Simulation summary

RPA+ on HSE06's orbitals predicts that vacancy-mediated Si diffusion on the Ga sublattice in wurtzite gallium nitride (doubly negative) (remark: this method missed its lab check) has an activation energy for migration in the (0 0 1) plane of 3.45 eV. CCSD(T) embedded in RPA+ gives Al_i migration in β-gallium oxide (triply positive) (remark: this method missed its lab check) a migration energy along the [0 0 1] direction of 0.75 eV. DFT-HSE06 gives Zr_i migration in ordered zincblende Si0.5Ge0.5 (net charge 0, unpaired electrons: 2) a migration energy (E_m) for three-dimensional transport of 2.16 eV. DFT-HSE06 gives Au migration by the interstitial mechanism in YF3 [Pnma] (orthorhombic, charge +3) a migration energy (E_m) for three-dimensional transport of 1.65 eV. HSE06 on a learned potential's paths predicts that Cs vacancy (Va_Cs) diffusion in Cs2MnS4V [#70] (ion charge: 1, path: the easiest) has an activation energy for migration of 0.53 eV. RPA+ on HSE06's orbitals gives Mg_i migration in ordered crystalline IGZO (doubly positive) (remark: this method missed its lab check) a migration energy along the [0 1 0] direction of 0.84 eV. DFT-r2SCAN gives Ge_i migration in bixbyite yttrium oxide (net charge 0) a migration energy (E_m) for three-dimensional transport of 0.87 eV. DFT-HSE06 gives Cl_i migration in orthorhombic disilicon dinitride oxide (singly positive) a migration energy along [0 0 1] of 0.80 eV. DFT-HSE06 gives vacancy-mediated C diffusion on the N sublattice in β-silicon nitride (net charge 0) (remark: In r2SCAN a form with the empty site further from the guest, or the host further rearranged, lies up to 0.4 eV below the lowest compact form; The program warned of excitonic_instability at the lowest form or on the highest hop, so an electronic state may not be the lowest; At the highest saddle the closed shell isn't the lowest electronic state) an E_m (along [0 0 1] and possibly other directions) of 5.21 eV and an energy of the highest saddle point for an impurity jump of 5.16 eV. DFT-r2SCAN gives vacancy-mediated F diffusion on the O sublattice in rutile germanium dioxide (singly positive) a migration energy (E_m) for three-dimensional transport of 3.65 eV and an energy of the highest saddle point for an impurity jump of 3.65 eV. DFT-r2SCAN gives vacancy-mediated Sn diffusion on the Ti sublattice in C54 titanium disilicide a migration energy along [1 0 1] of 4.06 eV, an energy of the highest saddle point for an impurity jump of 0.96 eV and an upper-bound migration barrier for 3D percolation of 4.29 eV. r²SCAN+rVV10 on a learned potential's paths predicts that La vacancy (Va_La) diffusion in LaTe3 (lanthanum tritelluride) [#63] (path: the easiest) has an activation energy for migration of 2.25 eV.